Simulation summary

At the r²SCAN level, orthorhombic Sr2Cu2O5 (space group Pbam, orthorhombic) (-1% uniaxial strain along [001]) shows a longest distance from O to its first shell of neighbours of 2.094 Å and a mean transverse strain of 0.366 %. According to HSE, monoclinic scandium dioxide (ScO2) (space group C2/m, monoclinic) (+1.5% uniaxial strain along [100]) has a longest distance from O to its first shell of neighbours of 2.135 Å and a mean transverse strain of -0.492 %.